According to r²SCANh, Ag2CdSiSSe3 (space group Cm) has a computed direct band gap of 1.612 eV.

At the r²SCAN+rVV10 level, SrCaZnSbP (space group Cmc21) (at a temperature of 300 K) shows a phonon frequency below which 50% of the heat is carried of 39 cm⁻¹ and a phonon frequency below which 90% of the heat is carried of 126 cm⁻¹.

According to r²SCAN+D4, FrAc2SbTe2 (space group P-3m1) has a crystallographic density Dx of 6.64 g cm⁻³ and an E_hull (compound itself excluded from the hull) of 6 meV atom⁻¹.

At the r²SCAN level, Y2TaIr4Ga3 (space group P-4m2) shows a 4d-projected local density of states at the Fermi level per eV per yttrium atom of 0.67, a 5d-projected local density of states at the Fermi level per eV per tantalum atom of 0.95, a 5d-projected local density of states at the Fermi level per eV per iridium atom of 0.37, a 4s-projected local density of states at the Fermi level per eV per gallium atom of 0.050 and a 4p-projected local density of states at the Fermi level per eV per gallium atom of 0.35.

According to r²SCAN, NiCu (space group P63/mmc) has a modulus of the copper nuclear quadrupole coupling e²Qq/h of 3.28 MHz and a highest ν_NQR(Cu) of 1.64 MHz.

At the r²SCAN level, CaAlSi2 (space group Pnma) shows an average QTAIM charge of Ca of 1.36 e, an average QTAIM charge of Al of 1.54 e and an average QTAIM charge of Si of -1.45 e.

At the r²SCAN level, LaMgCu2Zn (space group I-4m2) shows a main component Vzz of the EFG tensor at La of 2.67 ×10²¹ V/m², a La quadrupolar asymmetry parameter ηQ of 0.00, a modulus of the lanthanum nuclear quadrupole coupling e²Qq/h of 13.3 MHz, a highest ν_NQR(La) of 2.85 MHz, a main component Vzz of the EFG tensor at Mg of -0.83 ×10²¹ V/m² and a Mg quadrupolar asymmetry parameter ηQ of 0.00.

At the r²SCAN+U+rVV10 level, In2CrBr4 (space group I4/mmm) shows a formation enthalpy of -0.78 eV/atom.

According to r²SCAN, Nb14WPt (space group Cmmm) has a volume-specific absorption cross-section σ_abs/V of a small sphere in H₂O (400–700 nm) of 12 μm²/μm³ and a volume-specific absorption cross-section σ_abs/V of a small sphere in H₂O (700–1350 nm) of 3.4 μm²/μm³.

At the HSE06 level, Ca 2p3/2 core-level photoemission in CaV4O9 (space group P4/n) shows a VBM-referenced binding energy (BE) of 343.94 eV.

According to r²SCAN, BaAmF5 (space group C2/c) has a net magnetic moment μ of 0.00 μ_B/atom.

At the r²SCAN+rVV10 level, Y5SnSe4 (space group I4/m) shows a minimum yttrium–selenium bond distance d_min of 2.90 Å and a minimum yttrium–tin bond distance d_min of 2.92 Å.

At the HSE06 + spin-orbit coupling level, conduction-band electrons in Al2Se2S (space group Imm2) shows a peak thermoelectric power factor per relaxation time at 300 K of 7.0 ×10¹⁰ W/(m K² s), a peak thermoelectric power factor per relaxation time at 600 K of 24 ×10¹⁰ W/(m K² s) and a peak thermoelectric power factor per relaxation time at 900 K of 47 ×10¹⁰ W/(m K² s).

According to HSE06, Mo7Ag (space group P4/mmm) has a computed bandgap of 0.00 eV.

At the SCAN+rVV10 level, V3Co (space group Pm-3n) (+3% uniaxial strain along [110]) (remark: doubtful: the average over energy may be far from the value at the Fermi level itself, and can even change the other way) shows a DOS within ~0.2 eV of EF of 0.655 states/eV per atom.

At the r²SCAN+rVV10 level, the (001) Sb(N3)3 surface (space group P-1) shows a surface energy per unit area of 0.23 J m⁻².

At the r²SCAN level, BaNi12P6 (space group R-3m) shows a density of states at the Fermi level of 0.65 per eV per atom.

According to r²SCAN, La2ZnAl (space group P4/mmm) has an elastic stiffness C11 of 67.9 GPa, an elastic stiffness C12 of 33.9 GPa, an elastic stiffness C13 of 39.0 GPa, an elastic stiffness C33 of 68.5 GPa, an elastic stiffness C44 of 36.7 GPa and an elastic stiffness C66 of 39.7 GPa.

According to r²SCAN, PdP3 (space group Im-3) has an Im ε_inter at ħω = 3 eV of 16 and an Im ε_inter at ħω = 5 eV of 7.9.

At the r²SCAN level, Ba2PbBr3I3 (space group P-62c) shows a CBM effective mass of 0.47 m0.

At the r²SCAN level, Ba4SrGa5Sn (space group P-6m2) shows a modulus of rigidity of 24.6 GPa, a Young's modulus of elasticity of 59.4 GPa, a Poisson ratio (ν) of 0.21, a crystallographic density Dx of 5.49 g cm⁻³, a K of 34.1 GPa and a universal elastic anisotropy (AU) of 0.01.

At the r²SCAN level, Sc2Rh4ZnIn (space group P4/mmm) shows a (ρλ)_max (worst transport axis) of 16.1 ×10⁻¹⁶ Ω m².

At the r²SCAN+rVV10 shifted to the HSE06 gap level, Ca4BiAsBr2 (space group P2/m) shows a computed absorption onset energy minus bandgap of 0.14 eV, an optical absorption edge at 10 μm⁻¹ (direct transitions only) of 2.39 eV, a direct contribution to the absorption coefficient at 589 nm of 4.3 per μm and a theoretical maximum power conversion efficiency of a 0.5 μm thick solar cell from direct absorption of 27.4 %.

According to r²SCAN, Nb6Sn5 (space group Immm) has a 4d-projected local density of states at the Fermi level per eV per niobium atom of 0.76, a 5s-projected local density of states at the Fermi level per eV per tin atom of 0.017 and a 5p-projected local density of states at the Fermi level per eV per tin atom of 0.13.